orthorhombic W2Nb2VTaC6 (Amm2) was studied in r2SCAN+rVV10, where its heat of formation equals -0.38 eV per atom.
Within LDA, mullite-type Fe4Bi2O9 is found to have a heat of formation of -1.43 eV per atom.
Within r2SCAN, BaCa3Rh (P63/mmc) is found to have a heat of formation of -0.24 eV per atom.
tetragonal Al7P2As2Sb3 (I-4m2) was studied in HSE06 (remark: doubtful: it includes the strain energy of another functional's geometry), where its heat of formation equals -0.46 eV per atom.
Within r2SCAN, MgTiRuIr (F-43m) is found to have a heat of formation of -0.62 eV per atom.
RbBrCl2 (P63/mmc) was studied in HSE06+D3, where its heat of formation equals -1.13 eV per atom. In experiments on RbBrCl2 (phase not stated), the formation enthalpy is -116.2 kcal/mol (298 K).
hexagonal In3Ir2Hf3 (P-62m) was studied in r2SCAN, where its heat of formation equals -0.69 eV per atom.
Within MS1, orthorhombic Ag2SiS3 (Cmc21) is found to have a heat of formation of -0.34 eV per atom.
trigonal SnCd3Pb2Te6 (P3m1) was studied in vdW-DF3-opt1 (remark: doubtful: it includes the strain energy of another functional's geometry), where its heat of formation equals -0.31 eV per atom.
Within r2SCAN+rVV10, trigonal SbBO6Te (P3) is found to have a heat of formation of -1.68 eV per atom.
Within r2SCAN, tetragonal dizirconium silicide (I4/mcm) is found to have a heat of formation of -0.83 eV per atom. Measurements on it find a formation enthalpy of -50 kcal/mol (CuAl2 type, 298 K).
Within r2SCAN, cubic ordered Mg0.25Zn0.75S (P-43m) is found to have a heat of formation of -1.14 eV per atom.
tetragonal Cu2Ag3 (P4/nmm) was studied in r2SCAN, where its heat of formation equals 0.04 eV per atom.
orthorhombic Ni3V2 (Cmcm) was studied in PBEsol, where its heat of formation equals -0.19 eV per atom.
Within PBEsol, hexagonal NbTi7S8 (P-6m2) is found to have a heat of formation of -1.59 eV per atom.
Within HSE06, trigonal Rh9NbTa2 (P-3m1) is found to have a heat of formation of -0.78 eV per atom.
Within r2SCAN, Cu2HgSnSe2Te2 (Fmm2) is found to have a heat of formation of -0.25 eV per atom.
Within BEEF-vdW, BiInTe2 (R-3m) is found to have a heat of formation of -0.28 eV per atom.
Within HSE06, cubic boron monoarsenide (F-43m) is found to have a heat of formation of -0.11 eV per atom.
Within r2SCAN, orthorhombic Sn2Ga3Fe5 (Cmcm) is found to have a heat of formation of 0.03 eV per atom.
tetragonal Nb2HfGe2 (P4/mbm) was studied in r2SCAN, where its heat of formation equals -0.62 eV per atom.
Within r2SCAN, monoclinic SrLi3P2 (C2/m) is found to have a heat of formation of -0.96 eV per atom.
tetragonal AgCu2P2 (I4/mmm) was studied in r2SCAN+rVV10, where its heat of formation equals 0.04 eV per atom.
Within r2SCAN, trigonal RhSi2O13P3 (P321) is found to have a heat of formation of -2.34 eV per atom.
Within r2SCAN, cubic ZnAgPdZr (F-43m) is found to have a heat of formation of -0.35 eV per atom.
Within r2SCAN, tetragonal InRh2Si (P4/mmm) is found to have a heat of formation of -0.66 eV per atom.
Within r2SCAN, orthorhombic zinc titanium nitride (Pna21) is found to have a heat of formation of -1.06 eV per atom.
Within r2SCAN+rVV10, ZnWO4 (I41/a) is found to have a heat of formation of -2.06 eV per atom. Experiment gives ZnWO4 (P2/c) a formation enthalpy of -293 kcal/mol (298 K).
tetragonal ScBaO2F (P4/mmm) was studied in r2SCAN, where its heat of formation equals -3.71 eV per atom.
Within HSE06, cubic PdRuSc2 (Fm-3m) (remark: doubtful: it includes the strain energy of another functional's geometry) is found to have a heat of formation of -0.94 eV per atom.
orthorhombic Y2SrSe4 (Pnma) was studied in r2SCAN+rVV10, where its heat of formation equals -2.28 eV per atom.
Within r2SCAN, cubic Cu7Pt12Pd12Ir (Pm-3m) is found to have a heat of formation of -0.08 eV per atom.